Computed values

Compound & Functional & Vibrational free energy (50 K) [meV/atom] & Vibrational free energy (100 K) [meV/atom] & Vibrational free energy (200 K) [meV/atom] & Vibrational free energy (298 K) [meV/atom] & Vibrational free energy (600 K) [meV/atom] & Vibrational free energy (1000 K) [meV/atom] \\
\hline
trirutile-type Li$_{2}$TiF$_{6}$ & DFT-r2SCAN & 58 & 57 & 47 & 30 & -62 & -240 \\